When CaNb11Au4 [C2] (middle pair) is calculated with r2SCAN meta-GGA, the shortest distance between the two Ca atoms is 3.161 Å.